Computed values

1. K$_3$Sc$_2$InO$_6$ [C2/m]: r²SCAN shortest Sc–O distance 2.16 Å, shortest In–O distance 2.22 Å, shortest K–O distance 2.67 Å
2. Cs$_4$K$_2$BiAs [P$\bar{6}$m2]: r²SCAN+rVV10 shortest K–As distance 3.52 Å, shortest K–Bi distance 3.52 Å, closest Cs–Cs contact distance 3.75 Å, shortest Cs–As distance 3.83 Å
3. GeO$_2$ [Fddd]: r²SCAN shortest Ge–O distance 1.72 Å
4. Zr$_2$Pt$_2$Ag [P4/mbm]: r²SCAN shortest Zr–Pt distance 2.71 Å, shortest Pt–Ag distance 2.96 Å